Calculated properties

Compound; Space group; Functional; ρ_calc [g/cm^3]; Formation energy with respect to competing phases [meV/atom]; Atomization energy per atom [eV per atom]
FeAlN2; P-4m2, tetragonal; DFT-r2SCAN; 4.28; 40; 5.31
BaSn3O4; R3m; DFT-r2SCAN; 5.63; 185; 4.57